| Compound | Symmetry | experiment | Method | Isochoric heat capacity (50 K) [J/(mol K)] | Isochoric heat capacity (100 K) [J/(mol K)] | Isochoric heat capacity (200 K) [J/(mol K)] | Isochoric heat capacity (298 K) [J/(mol K)] | Isochoric heat capacity (600 K) [J/(mol K)] | Isochoric heat capacity (1000 K) [J/(mol K)] |
|---|---|---|---|---|---|---|---|---|---|
| AuSiF6 | No. 2 | - | r²SCAN+rVV10 | 34.4 | 69.6 | 122.4 | 152.0 | 184.8 | 193.6 |
| Ag2CdSiTe2Se2 | No. 5 | - | r²SCAN+rVV10 | 92.8 | 144.8 | 179.2 | 189.6 | 196.8 | 198.4 |
| Ba2WS5 | I4mm | - | r²SCAN+rVV10 | 72.8 | 125.6 | 168.8 | 183.2 | 195.2 | 197.6 |
| Ba3MgRu2O9 | No. 164 | - | r2SCAN | 50 | 134 | 248 | 302 | 352 | 366 |
| orthorhombic ZnSb | No. 61 | heat capacity = 52.4 J/(mol K) (290 to 373 K, mean over 17-100 C) | r2SCAN | 22.4 | 38.2 | 46.4 | 48.2 | 49.4 | 49.8 |
| LiNbO2 | No. 194 | - | r2SCAN | 3.2 | 18.4 | 54.4 | 74.0 | 92.4 | 96.8 |
| C10H12O14Y2 | No. 2 | - | r²SCAN+rVV10 | 84 | 198 | 342 | 445 | 650 | 775 |
| Gd3Cu3Sb4 | No. 220 | - | r2SCAN | 105 | 191 | 232 | 242 | 247 | 249 |
| ZnSnTeO6 | P321 | - | r2SCAN | 22.5 | 64.8 | 127.8 | 164.7 | 205.2 | 216.9 |
| Pt5Al3 | Pbam | - | r2SCAN | 67.2 | 126.4 | 172.8 | 186.4 | 196.0 | 198.4 |
| C4H10N2O10Zn | C2/c | - | r²SCAN+rVV10 | 68 | 138 | 219 | 286 | 443 | 543 |
| Ca3BiAs | No. 59 | - | r²SCAN+rVV10 | 49.0 | 90.0 | 114.0 | 119.5 | 123.5 | 124.0 |
| ordered Cd0.5Zn0.5Se | No. 115 | - | r²SCAN+rVV10 | 19.4 | 35.2 | 45.2 | 47.6 | 49.4 | 49.6 |
| CuSb3(PO4)6 | No. 146 | - | r2SCAN | 71 | 204 | 411 | 541 | 724 | 796 |
| MgBeTe2 | No. 31 | - | r²SCAN+rVV10 | 31.2 | 54.4 | 79.2 | 88.8 | 96.8 | 98.8 |
| Sr3Ta6Si4O26 | No. 189 | - | r2SCAN | 148 | 324 | 566 | 702 | 874 | 932 |
| K3Lu(PO4)2 | No. 11 | - | r2SCAN | 62 | 137 | 211 | 253 | 312 | 333 |
| BaSb2O6 | No. 162 | - | r2SCAN | 34.2 | 72.9 | 131.4 | 167.4 | 207.0 | 217.8 |
| PrCuAl3 | No. 107 | - | r2SCAN | 25.5 | 65.5 | 102.0 | 113.5 | 122.0 | 123.5 |
| HfMo2 | No. 227 | - | r2SCAN | 19.2 | 47.1 | 65.7 | 70.5 | 73.8 | 74.4 |
| alpha-MoSi2 | No. 139 | heat capacity = 63.9 J/(mol K) (298 K) | r2SCAN | 3.3 | 22.8 | 51.9 | 63.0 | 71.7 | 73.8 |
| La5O2NS4 | No. 12 | - | r2SCAN | 70 | 161 | 242 | 270 | 292 | 296 |
| K3Ba2US6 | No. 12 | - | r²SCAN+rVV10 | 101 | 200 | 266 | 283 | 295 | 298 |
| Gd3(BO3)2F3 | No. 15 | - | r2SCAN | 43 | 115 | 204 | 249 | 309 | 333 |
| Sr3CdIrO6 | R-3c | - | r2SCAN | 48 | 119 | 198 | 232 | 262 | 270 |
| wolframite-type ScTaO4 | P2/c | - | r2SCAN | 13.2 | 40.8 | 86.4 | 111.6 | 137.4 | 145.2 |
| pyrochlore Dy2Ru2O7 | - | - | r2SCAN | 33 | 86 | 167 | 212 | 255 | 267 |
| CaCoSi2O6 pyroxene | - | - | r²SCAN+U | 17 | 61 | 129 | 169 | 220 | 237 |
| scrutinyite (PbO2) | - | heat capacity = 14.87 cal/(mol K) (α (columbite)) | r2SCAN | 14.1 | 30.0 | 50.4 | 60.9 | 70.8 | 73.2 |
| ScCl3 | No. 148 | heat capacity = 22.38 cal/(mol K) (298 K) | r²SCAN+rVV10 | 27.2 | 56.8 | 83.2 | 91.6 | 97.6 | 98.8 |
| Ca2(O2)Br3 | No. 12 | - | r²SCAN+rVV10 | 65.1 | 114.8 | 147.7 | 157.5 | 168.0 | 172.2 |
| Sr2CaSnSe4 | P2/m | - | r²SCAN+rVV10 | 88.0 | 155.2 | 186.4 | 193.6 | 198.4 | 199.2 |